Computed values

- AcLa₂Sb₃ in Immm: hybrid DFT (HSE06) bandgap calculated with spin–orbit coupling (SOC) 0.00 eV
- AuIr₃Sb₄Sr₂ in P4̄m2: hybrid DFT (HSE06) bandgap calculated with spin–orbit coupling (SOC) 0.00 eV
- AcO₆RhSn in P3̄1c: DFT (r2SCAN) bandgap calculated with spin–orbit coupling (SOC) 0.00 eV
- Al0.969B0.031As in F-43m, random alloy: hybrid DFT (HSE06) bandgap calculated with spin–orbit coupling (SOC) 1.96 eV, theoretical minimum of E_c(k) − E_v(k) over the k-points evaluated 2.86 eV, theoretical E_g bowing factor 1.28 eV
- MnAu8 in I4/mmm: DFT (r2SCAN) bandgap calculated with spin–orbit coupling (SOC) 0.00 eV
- B₂Ir₅Ti₂Zn in P4/mbm: DFT (r2SCAN) bandgap calculated with spin–orbit coupling (SOC) 0.00 eV
- NW₂ in P6₃/mmc: DFT (r2SCAN) bandgap calculated with spin–orbit coupling (SOC) 0.00 eV
- Rh₆Sb₄Y in P6̄m2: DFT (r2SCAN) bandgap calculated with spin–orbit coupling (SOC) 0.00 eV
- CuHgI₆Zr in Cm: r2SCAN+rVV10 bandgap calculated with spin–orbit coupling (SOC) 0.00 eV
- N₄Nd₃Pu in P2/c: DFT (r2SCAN) (remark: 4f levels left out) bandgap calculated with spin–orbit coupling (SOC) 0.00 eV
- Au₃Ti₄W in P4/mmm: DFT (r2SCAN) bandgap calculated with spin–orbit coupling (SOC) 0.00 eV
- Ba₃HgMn₄O₃₂S₈ in P1: r2SCAN+U bandgap calculated with spin–orbit coupling (SOC) 2.10 eV
- Ga₂Pt₂Rh in P3̄m1: DFT (r2SCAN) bandgap calculated with spin–orbit coupling (SOC) 0.00 eV
- NpAuGa in P63/mmc: DFT (r2SCAN) bandgap calculated with spin–orbit coupling (SOC) 0.00 eV
- La2Au2SnGe in P3m1: hybrid DFT (HSE06) bandgap calculated with spin–orbit coupling (SOC) 0.00 eV
- Ag₅Au₅Pd₂ in C2/m: DFT (r2SCAN) bandgap calculated with spin–orbit coupling (SOC) 0.00 eV